DFT results

Q: What does DFT-r2SCAN give for tetragonal ScPd₇Si₂ (I4/mmm, tetragonal)?
A: The ρλ figure of merit along the worst transport axis is 21.7 ×10⁻¹⁶ Ω m².

Task: estimate the DFT-r2SCAN result for monoclinic Ti₃Ni₂Ir₂ (C2/m, monoclinic).
Answer: ρλ figure of merit along the worst transport axis 17.8 ×10⁻¹⁶ Ω m²

Task: estimate the DFT-r2SCAN result for orthorhombic Sc₄SnBiO (Cmcm, orthorhombic).
Answer: ρλ figure of merit along the worst transport axis 38.4 ×10⁻¹⁶ Ω m² and transport spin polarization P_t 3 %

Q: What does DFT-r2SCAN give for hexagonal ZrZnIn (P6₃/mmc, hexagonal)?
A: The ρλ figure of merit along the worst transport axis is 46.9 ×10⁻¹⁶ Ω m².

Q: What does r2SCAN+rVV10 give for Pt3AlO8 (R-3m)?
A: The ρλ figure of merit along the worst transport axis is 229 ×10⁻¹⁶ Ω m² and the transport spin polarization P_t is -96 %.

Q: What does DFT-r2SCAN give for tetragonal HfPdAl₂ (P4/mmm, tetragonal)?
A: The ρλ figure of merit along the worst transport axis is 16.2 ×10⁻¹⁶ Ω m².

Task: estimate the DFT-r2SCAN result for Mg3Zn5 (Cmmm).
Answer: ρλ figure of merit along the worst transport axis 9.69 ×10⁻¹⁶ Ω m²

Q: What does DFT-r2SCAN give for triclinic Co₃Ge₂Si (P1, triclinic)?
A: The ρλ figure of merit along the worst transport axis is 102 ×10⁻¹⁶ Ω m².

Q: What does r2SCAN+U give for rhombohedral Ag₂CuBrCl₃ (R3̄m, rhombohedral)?
A: The ρλ figure of merit along the worst transport axis is 52.2 ×10⁻¹⁶ Ω m² and the transport spin polarization P_t is -97 %.

Task: estimate the DFT-r2SCAN result for LaRuIn (C2/m).
Answer: ρλ figure of merit along the worst transport axis 51.8 ×10⁻¹⁶ Ω m²

Q: What does DFT-r2SCAN give for monoclinic Y₃ScP₄ (P2/c, monoclinic)?
A: The ρλ figure of merit along the worst transport axis is 98.3 ×10⁻¹⁶ Ω m².

Task: estimate the DFT-r2SCAN result for orthorhombic Ti₄Mo₃Zn (Pmmm, orthorhombic).
Answer: ρλ figure of merit along the worst transport axis 16.5 ×10⁻¹⁶ Ω m²

Task: estimate the DFT-r2SCAN result for orthorhombic BaAg₂ZnAl (Imm2, orthorhombic).
Answer: ρλ figure of merit along the worst transport axis 28.4 ×10⁻¹⁶ Ω m²

Q: What does DFT-r2SCAN give for triclinic Fe₄Ni₇Cu (P1̄, triclinic)?
A: The ρλ figure of merit along the worst transport axis is 11.3 ×10⁻¹⁶ Ω m² and the transport spin polarization P_t is 85 %.

Q: What does DFT-r2SCAN give for orthorhombic Ba₂Zn₂Sn₃ (Cmcm, orthorhombic)?
A: The ρλ figure of merit along the worst transport axis is 60.9 ×10⁻¹⁶ Ω m².

Q: What does DFT-r2SCAN give for orthorhombic Ba₂Ag₅Al₄Ge (Amm2, orthorhombic)?
A: The ρλ figure of merit along the worst transport axis is 41.6 ×10⁻¹⁶ Ω m².

Q: What does DFT-r2SCAN give for ZrCoAl (P-62m)?
A: The ρλ figure of merit along the worst transport axis is 28.7 ×10⁻¹⁶ Ω m² and the transport spin polarization P_t is 6 %.

Task: estimate the DFT-r2SCAN result for tetragonal Sc₂RuGe (P4/mmm, tetragonal).
Answer: ρλ figure of merit along the worst transport axis 22.3 ×10⁻¹⁶ Ω m²

Task: estimate the DFT-r2SCAN result for CrNi15Zn4 (P4/mmm).
Answer: ρλ figure of merit along the worst transport axis 31.1 ×10⁻¹⁶ Ω m² and transport spin polarization P_t 32 %

Q: What does DFT-r2SCAN give for orthorhombic La₂Rh₂Ga (Immm, orthorhombic)?
A: The ρλ figure of merit along the worst transport axis is 22.3 ×10⁻¹⁶ Ω m².

Task: estimate the DFT-r2SCAN result for trigonal CaLa₂In₃ (P3̄m1, trigonal).
Answer: ρλ figure of merit along the worst transport axis 24.1 ×10⁻¹⁶ Ω m²

Task: estimate the DFT-r2SCAN result for TaV2Sb (Ama2).
Answer: ρλ figure of merit along the worst transport axis 40.0 ×10⁻¹⁶ Ω m²

Q: What does r2SCAN+rVV10 give for tetragonal AgCu₂SnTe₄ (I4̄2m, tetragonal)?
A: The ρλ figure of merit along the worst transport axis is 28.0 ×10⁻¹⁶ Ω m².

Q: What does DFT-r2SCAN give for Sc3Ni8Sb (R3m)?
A: The ρλ figure of merit along the worst transport axis is 23.3 ×10⁻¹⁶ Ω m².